Simulation summary

When Sn2HfS6 in P-3m1 is calculated with rVV10, the conventional cell volume is 210.0 Å³ and the number of formula units Z is 1. We ran r2SCAN+U on TiInO3 in P2/m and found that its cell volume (Z = 2) is 130.5 Å³. When SnPbSTe in Pmm2 is calculated with SevenNet-l3i5 (machine-learned potential), the unit cell volume is 127.0 Å³, the number of atoms in the cell is 4 and the volume per atom is 31.76 Å³. When titanium(III) nitride (TiN) in P-62m is calculated with WC, the cell volume is 62.32 Å³, the number of formula units Z is 3 and the volume per atom is 10.39 Å³. We ran r2SCAN+SOC on Bi2Sr4Rb3KAs2 in Imm2 and found that its volume of the unit cell is 1048 Å³ and its number of formula units Z is 2. We ran r2SCAN on GaPt2Co4Fe in Amm2 and found that its volume of the unit cell is 201.9 Å³ and its number of formula units Z is 2. We ran PBEsol on VTaN2 in P4/mmm and found that its unit cell volume (Z = 1) is 38.39 Å³ and its volume per atom is 9.599 Å³. When tungsten(VI) sulfide (WS3) in Pm-3m is calculated with PBEsol, the volume of the conventional unit cell is 99.74 Å³, the number of atoms in the cell is 4 and the volume per atom is 24.94 Å³. When Al4AsSb3 in P-4m2 is calculated with PET-MAD-S 1.6 (machine-learned potential), the unit cell volume is 222.5 Å³ and the number of formula units Z is 1. We ran RPBE on KAgAlF5 in Pmmm and found that its unit cell volume is 134.3 Å³ and its number of atoms in the cell is 8. We ran HSE06+D3 on germanium(IV) selenide (GeSe2) in Fdd2 and found that its volume of the conventional unit cell (72 atoms) is 2007 Å³ and its volume per atom is 27.88 Å³. When Ga2InScO6 in R3 is calculated with PBEsol, the cell volume V (hexagonal axes) is 327.7 Å³ and the number of formula units Z is 3. We ran GFN1-xTB (tight binding) on platinum (Pt) and found that its unit cell volume is 69.17 Å³ and its number of atoms in the cell is 4. When laurite (ruthenium(IV) sulfide) is calculated with OFR2, the unit cell volume (Z = 4) is 177.1 Å³. When InGa4P5 in I-4m2 is calculated with PET-OMat-S+D3(BJ) (machine-learned potential), the unit cell volume (20 atoms) is 423.7 Å³. When Al3LaSi in I4mm is calculated with r2SCAN, the volume of the conventional unit cell is 201.8 Å³ and the number of atoms in the cell is 10.